Simulation summary

formula & symmetry & theory & mean distance between the lutetium site and the 2 closest atoms [Å] \\
\hline
monoclinic Fe$_2$LuYCGe$_2$ & Cm, monoclinic & r2SCAN & 2.529 \\